Calculated properties

[DFT-r2SCAN] Mg0.875Cr0.125O in Fm-3m, random alloy: mixing energy = 19.8 meV/atom, Ω (regular solution model) = 0.362 eV per shared site, D_calc = 3.83 g/cm3, excess volume relative to Vegard's law = 1.0 %
[r2SCAN+D3(BJ)] TaW4S9Te in R3m: V/N = 18.8 A^3/atom